cubic LaPb3(110)/rhombohedral GeTe(11-20) by r2SCAN+rVV10 (remark: this method failed a lab check: work of separation) -> separation work 0.94 J/m2
PdCu3Al8 (space group Pm-3m) by r2SCAN -> atomic volume 16.1 A^3/atom
Cs5P5Se12 (space group #81) by r2SCAN+rVV10 -> Bader partial charge averaged over Cs sites 0.81 e, Bader partial charge averaged over P sites 0.45 e, Bader partial charge averaged over Se sites -0.52 e
Dy2Mo3O12 (space group #113) by HSE06 (remark: 4f levels left out) -> calculated minimum vertical gap between the valence and conduction bands 5.04 eV
Zr2TiNi4Sb4 (space group #121), conduction-band electrons by r2SCAN+SOC (remark: The undoped crystal's own electrons and holes change the coefficient by 10 μV/K or more up to 10¹⁸ per cm³ at 600 K and up to 10¹⁹ at 900 K, and the second set's often at heavier doping and lower temperature too. Those values hang on the gap, and on giving electrons and holes the same relaxation time. HSE06 gives these bands a gap of 0.69 eV) -> Seebeck coefficient (1e+18 cm⁻³ doping, 900 K) -95 μV/K, Seebeck coefficient (1e+19 cm⁻³ doping, 900 K) -309 μV/K, Seebeck coefficient (1e+20 cm⁻³ doping, 900 K) -341 μV/K, Seebeck coefficient (1e+21 cm⁻³ doping, 900 K) -165 μV/K
InAl2N3 (space group #44), neutral nitrogen vacancy (next to 2 Al), calculated in a cell of 54 atoms by DD-r2SCANH -> calculated maximum bandgap in the neighbourhood of the Fermi energy 1.763 eV, calculated electronic gap between occupied and empty levels 1.226 eV, total spin moment m_s of the cell 1 Bohr magnetons, maximum spin magnetic moment on a single atom 0.049 Bohr magnetons
ordered Cd0.125Zn0.875Se (space group #216), fluorine at the selenium position, 16e site at (0.87, 0.87, 0.87), most favorable growth conditions for the defect by r2SCAN with HSE06 band edges -> E_f(q = +1, E_F = E_VBM) -0.28 eV, E_f(q = 0, E_F = E_VBM) 1.72 eV, E_f(q = -1, E_F = E_VBM) 3.27 eV
Ni4BC (space group P-3m1), 2 + 2 superlattice by SevenNet-0 (machine-learned potential) -> B_0 158 GPa
Cs2RbInP2 (space group #72), tin at the indium position, at the allowed chemical potentials that minimize its formation energy by r2SCAN+rVV10 with HSE06 band edges (remark: further charges may be stable) -> defect formation energy at mid-gap 0.08 eV
Tl3V2Cl9 (space group #8) by r2SCAN+U+rVV10 -> magnetic moment 0.14 μB/atom
LiBe2AlP2Se (space group #173) by HSE06 -> calculated bandgap 2.62 eV
Mg2YAu (space group #216), neutral magnesium-on-yttrium antisite defect, 32-atom host supercell, chemical potentials taken from the elemental phases by PET-OMat-S (machine-learned potential) -> defect formation enthalpy ΔH_f 0.85 eV
FeIr2Al4 (space group #139) by PBEsol -> atomic volume 14.3 A^3/atom
tritin octafluoride (space group #14) by r2SCAN+rVV10 -> per-atom electron population of the occupied Sn(5s) states 1.3, mean energy of the filled tin 5s states measured from the valence band edge -3.42 eV, per-atom electron population of the occupied Sn(5p) states 0.8, mean energy of the filled tin 5p states measured from the valence band edge -4.07 eV, per-atom electron population of the occupied F(2p) states 5.6, mean energy of the filled fluorine 2p states measured from the valence band edge -3.88 eV
La2Ag3ZnSn4 (space group P-4m2) by r2SCAN -> Re(ε) at 633 nm 0.63, imaginary part of the relative permittivity at 633 nm 23
GdHBrCl (space group #187) by HSE06 -> calculated bandgap 4.90 eV
Hf2Cu2AlSiAs2 (space group #115) by HISS -> DOS within ~0.2 eV of E_F 0.162 states/eV per atom
InSn2S4 (space group #65) by r2SCAN -> elastic constant C11 77.7 GPa, elastic constant C12 23.2 GPa, elastic constant C13 42.8 GPa, elastic constant C22 115 GPa, elastic constant C23 30.7 GPa, elastic constant C33 98.4 GPa
C2Cl4N3P (space group #63), -2% axial strain in the [001] direction by r2SCAN+D3(BJ) -> atomic volume 19.0 A^3/atom
Y3MnAlS7 (space group #173), (12-30) facet, 2 S termination above S by r2SCAN -> calculated surface band gap 0.98 eV
Au2HfAl (space group #225) by r2SCAN0 -> atomic volume 17.6 A^3/atom
Sc6FeGa2 (space group P-62m) by r2SCAN -> elastic constant C11 126 GPa, elastic constant C12 41.2 GPa, elastic constant C13 55.6 GPa, elastic constant C33 102 GPa, elastic constant C44 55.6 GPa
CaCrNpO6 (space group #163) by r2SCAN+U -> Cr-projected spin moment magnitude from a calculation with spin-orbit coupling 2.34 Bohr magnetons, Np-projected spin moment magnitude from a calculation with spin-orbit coupling 0.19 Bohr magnetons, total spin magnetic moment with spin-orbit coupling 2.97 μB per formula unit
BaPdO(AsO4) (space group #15) by r2SCAN -> electron DOS effective mass 3.6 m_e, effective density of states in the conduction band at room temperature 1.7e+20 cm⁻³, gap to the next-higher conduction band in the same spin channel 2.20 eV, m_h* 3.4 m_e, density of states effective mass of holes 5.0 m_e, effective density of states in the valence band at room temperature 2.8e+20 cm⁻³
Ni2PdNpO8 (space group #65) by r2SCAN+U -> resistivity × MFP, worst axis 114 ×10⁻¹⁶ Ω m², transport spin polarisation 100 %
RbSn2Br5 (space group #140), conduction-band electrons by r2SCAN+SOC -> Seebeck coefficient (1e+18 cm⁻³ doping, 300 K) -486 μV/K, Seebeck coefficient (1e+19 cm⁻³ doping, 300 K) -288 μV/K, Seebeck coefficient (1e+20 cm⁻³ doping, 300 K) -100 μV/K, Seebeck coefficient (1e+21 cm⁻³ doping, 300 K) -42 μV/K
La5Ir2Zn5 (space group #12) by r2SCAN -> reflectivity (450 nm) 47 %, reflectivity (550 nm) 46 %, reflectivity (633 nm) 55 %, reflectivity (650 nm) 57 %
townendite (Na8ZrSi6O18) by r2SCAN+SOC -> spin-orbit-induced spin splitting in the valence band 0.00 meV, linear spin-splitting coefficient for holes 0.00 eV Å, spin splitting of the conduction band 0.00 meV, coefficient α of the linear-in-k spin splitting in the conduction band 0.00 eV Å
84Ta2O5-16Al2O3 glass (mol%) by r2SCAN+rVV10 (remark: a learned potential made the glass; this method failed its lab check; its conductivities tend to be low) -> 600 K thermal conductivity by the Allen-Feldman (AF) method 0.782 W m-1 K-1
BaSr2Al2 (space group Cmc21) by r2SCAN+rVV10 -> cohesive energy per atom 2.88 eV/atom, mass density 3.03 g/cm3
TaW2CrN4 (space group #1) by PBEsol+DMFT -> largest lasting magnetic moment of any d shell in the paramagnetic regime 2.313 Bohr magnetons, maximum short-time (τ = 0) d-shell moment 2.823 Bohr magnetons
HgCd3Se2Te2 (space group P3m1) by PET-MAD-S 1.6+D3(BJ) (machine-learned potential) -> single-crystal elastic constant C44 11.38 GPa, ν (Hill average) 0.360, longitudinal wave velocity of the polycrystalline aggregate 3.158 km/s, aggregate shear-wave velocity V_S 1.478 km/s, elastic-constant Debye temperature T_D 156.9 K